Computed values

formula & symmetry & system & functional & remark & result \\
\hline
calcium dihydrogen diphosphate (CaH₂P₂O₇) & C2/c & substitutional chlorine impurity at the oxygen site, 8f site at (0.19, 0.17, 0.17), most favorable growth conditions for the defect & r2SCAN with HSE06 band edges & - & defect formation energy of the +1 charge state for E_F at the valence band edge -1.33 eV; defect formation energy of the -1 charge state for E_F at the valence band edge 7.31 eV \\
pectolite (Ca₂HNaO₉Si₃) & - & substitutional aluminum impurity at the silicon site, Wyckoff 2i, x = 0.15, y = 0.55, z = 0.78, growth conditions giving the defect its lowest formation energy & r2SCAN with HSE06 band edges & - & defect formation energy of the +2 charge state for E_F at the valence band edge 2.75 eV; defect formation energy of the +1 charge state for E_F at the valence band edge 2.17 eV; defect formation energy of the 0 charge state for E_F at the valence band edge 2.16 eV; defect formation energy of the -1 charge state for E_F at the valence band edge 3.25 eV \\
Bi₄P₆Se₁₈ & P1̄ & substitutional iodine impurity at the selenium site, Wyckoff 2i, x = 0.39, y = 0.83, z = 0.93, growth conditions giving the defect its lowest formation energy & r2SCAN+rVV10 with HSE06 band edges & further charges may be stable & defect formation energy of the +1 charge state for E_F at the valence band edge 0.25 eV; defect formation energy of the -1 charge state for E_F at the valence band edge 3.05 eV \\
Mg2Cd3Se5 & I-4m2 & Tb on Cd's site, site 4e at 0 0 0.2, in the growth that favours it most & r2SCAN+rVV10 with HSE06 band edges & - & defect formation energy of the +1 charge state for E_F at the valence band edge -0.58 eV; defect formation energy of the 0 charge state for E_F at the valence band edge 1.65 eV \\
trirutile-type magnesium ditantalate & - & substitutional fluorine impurity at the oxygen site, lattice site 8j, frac. coords. 0.3 0.3 0.32, grown under conditions where the defect forms most readily & r2SCAN with HSE06 band edges & further charges may be stable & defect formation energy of the +1 charge state for E_F at the valence band edge -3.28 eV \\
cadmium diarsenide (CdAs₂) & I4₁22 & substitutional germanium impurity at the arsenic site, in the growth regime where the defect forms most readily & r2SCAN+rVV10 with HSE06 band edges & - & defect formation energy of the 0 charge state for E_F at the valence band edge 1.41 eV; defect formation energy of the -1 charge state for E_F at the valence band edge 1.49 eV \\
strontium indium oxide (SrIn₂O₄) & Pnma & substitutional lithium impurity at the strontium site, in the growth regime where the defect forms most readily & r2SCAN with HSE06 band edges & - & defect formation energy of the +1 charge state for E_F at the valence band edge 0.73 eV; defect formation energy of the -1 charge state for E_F at the valence band edge 2.64 eV \\
BrGaPo & P2₁/c & native polonium interstitial, in the growth regime where the defect forms most readily & r2SCAN+rVV10 with HSE06 band edges & further charges may be stable & defect formation energy of the +2 charge state for E_F at the valence band edge 0.39 eV; defect formation energy of the +1 charge state for E_F at the valence band edge 1.28 eV; defect formation energy of the 0 charge state for E_F at the valence band edge 2.01 eV; defect formation energy of the -1 charge state for E_F at the valence band edge 3.81 eV \\
FLa₃Mo₄O₁₆ & P1̄ & substitutional sulfur impurity at the fluorine site, in the growth regime where the defect forms most readily & r2SCAN with HSE06 band edges & further charges may be stable & defect formation energy of the +3 charge state for E_F at the valence band edge -5.84 eV; defect formation energy of the +2 charge state for E_F at the valence band edge -2.88 eV; defect formation energy of the +1 charge state for E_F at the valence band edge -0.58 eV; defect formation energy of the 0 charge state for E_F at the valence band edge 2.74 eV; defect formation energy of the -1 charge state for E_F at the valence band edge 5.63 eV \\
GaN₄PZn₂ & I4̄ & substitutional manganese impurity at the zinc site, 2a site (0, 0, 0), in equilibrium with the host's decomposition products & r2SCAN with HSE06 band edges & - & defect formation energy of the 0 charge state for E_F at the valence band edge 0.33 eV \\
Bi₇Nb₃O₁₈ & P1 & hydrogen at an interstitial site, in the growth regime where the defect forms most readily & r2SCAN with HSE06 band edges & - & defect formation energy of the +1 charge state for E_F at the valence band edge -1.40 eV; defect formation energy of the -1 charge state for E_F at the valence band edge 4.10 eV \\
manganese tetraphosphide (MnP₄) & Cc & hydrogen at an interstitial site, in the growth regime where the defect forms most readily & r2SCAN with HSE06 band edges & - & defect formation energy of the +1 charge state for E_F at the valence band edge 0.58 eV; defect formation energy of the 0 charge state for E_F at the valence band edge 1.67 eV; defect formation energy of the -1 charge state for E_F at the valence band edge 3.21 eV \\
type-II clathrate Ge & Fd-3m & interstitial Ge, in the growth that favours it most & r2SCAN with HSE06 band edges & further charges may be stable & defect formation energy of the +2 charge state for E_F at the valence band edge 0.43 eV; defect formation energy of the +1 charge state for E_F at the valence band edge 1.69 eV; defect formation energy of the 0 charge state for E_F at the valence band edge 2.59 eV \\
rhombohedral aluminium carbide & - & aluminum-on-carbon antisite defect, 3a (0, 0, 0), allowed μ_i giving the lowest defect ΔH_f & r2SCAN with HSE06 band edges & further charges may be stable & defect formation energy of the +2 charge state for E_F at the valence band edge 3.11 eV; defect formation energy of the +1 charge state for E_F at the valence band edge 3.36 eV; defect formation energy of the 0 charge state for E_F at the valence band edge 4.14 eV; defect formation energy of the -1 charge state for E_F at the valence band edge 5.28 eV \\
Ba₂MoO₆Zn & Fm3̄m & substitutional cobalt impurity at the zinc site, in the growth regime where the defect forms most readily & r2SCAN with HSE06 band edges & further charges may be stable & defect formation energy of the +3 charge state for E_F at the valence band edge -5.24 eV; defect formation energy of the +2 charge state for E_F at the valence band edge -3.75 eV; defect formation energy of the +1 charge state for E_F at the valence band edge -2.05 eV; defect formation energy of the -1 charge state for E_F at the valence band edge 3.03 eV \\
inverse spinel magnesium orthostannate & Imma & substitutional neodymium impurity at the magnesium site, site 4e, (x, y, z) = (0, 0.25, 0.64), μ limit with the lowest defect E_form & r2SCAN with HSE06 band edges & - & defect formation energy of the +1 charge state for E_F at the valence band edge -1.73 eV; defect formation energy of the 0 charge state for E_F at the valence band edge 2.68 eV \\
LaY3O6 & C2 & interstitial O, in the growth that favours it most & r2SCAN with HSE06 band edges & further charges may be stable & defect formation energy of the 0 charge state for E_F at the valence band edge 1.82 eV; defect formation energy of the -1 charge state for E_F at the valence band edge 3.72 eV; defect formation energy of the -2 charge state for E_F at the valence band edge 5.27 eV \\
Cu₂O₄W & P1̄ & substitutional iron impurity at the copper site, Wyckoff 2i, x = 0.22, y = 0.7, z = 0.4, growth conditions giving the defect its lowest formation energy & r2SCAN with HSE06 band edges & - & defect formation energy of the +2 charge state for E_F at the valence band edge 0.70 eV; defect formation energy of the +1 charge state for E_F at the valence band edge 0.43 eV; defect formation energy of the 0 charge state for E_F at the valence band edge 1.98 eV; defect formation energy of the -1 charge state for E_F at the valence band edge 4.28 eV \\
BiAuO3 & Pnma & Au vacancy, in equilibrium with the phases into which the crystal would decompose & r2SCAN+rVV10 with HSE06 band edges & - & defect formation energy of the +1 charge state for E_F at the valence band edge 2.00 eV; defect formation energy of the -1 charge state for E_F at the valence band edge 3.20 eV; defect formation energy of the -3 charge state for E_F at the valence band edge 4.96 eV \\
huntite-type yttrium aluminum borate & - & substitutional fluorine impurity at the oxygen site, site 9e, (x, y, z) = (0.15, 0, 0.5), μ limit with the lowest defect E_form & r2SCAN with HSE06 band edges & further charges may be stable & defect formation energy of the +1 charge state for E_F at the valence band edge -2.78 eV; defect formation energy of the 0 charge state for E_F at the valence band edge 2.92 eV; defect formation energy of the -1 charge state for E_F at the valence band edge 8.61 eV \\
FePS & P2₁/c & substitutional selenium impurity at the sulfur site, in the growth regime where the defect forms most readily & r2SCAN with HSE06 band edges & further charges may be stable & defect formation energy of the 0 charge state for E_F at the valence band edge 0.51 eV \\
K₂Zn(H₂P₂O₇)₂·2H₂O & P1̄ & native hydrogen interstitial, in the growth regime where the defect forms most readily & r2SCAN with HSE06 band edges & - & defect formation energy of the +1 charge state for E_F at the valence band edge -2.22 eV \\
La₃S₆Sb & Cmc2₁ & substitutional tellurium impurity at the antimony site, in the growth regime where the defect forms most readily & r2SCAN+rVV10 with HSE06 band edges & - & defect formation energy of the 0 charge state for E_F at the valence band edge 0.86 eV; defect formation energy of the -1 charge state for E_F at the valence band edge 1.55 eV \\
tetragonal PbTiO3 & P4mm & interstitial O, in the growth that favours it most & r2SCAN with HSE06 band edges & further charges may be stable & defect formation energy of the 0 charge state for E_F at the valence band edge 2.51 eV; defect formation energy of the -2 charge state for E_F at the valence band edge 4.91 eV \\